DFT results

Li on Zn's site in RbZn4(BO3)3 (P2/c) (site 4g at 0.49 0.15 0.12) was studied in HSE06 (remark: further charges may be stable), where its transition level above valence band (0/-1) equals 0.72 eV and its transition level below conduction band (0/-1) equals 4.05 eV. Substitutional antimony on the tin site in Ag2CdSnS4 (I-42m) was studied in r2SCAN+rVV10 with HSE06 band edges, where its transition level above valence band (+1/0) equals 0.94 eV and its transition level below conduction band (+1/0) equals 0.37 eV. Within HSE06, Cl on O's site in rhombohedral Ca3SiO5 (R3m) (site 3a at 0 0 0.83) (remark: further charges may be stable; The perfect crystal gains by a distortion that a defect or a carrier set off in another calculation, so it is probably unstable at 0 K, and these numbers are for the undistorted form) is found to have a transition level above valence band (+1/0) of 4.75 eV and a transition level below conduction band (+1/0) of 0.07 eV. Interstitial Li in amorphous ZrSiO4 (mean over sites) was studied in r2SCAN (remark: the same calculation in HSE06 failed its lab check; a learned potential made the glass), where its transition level above valence band (+1/0) equals 3.89 eV.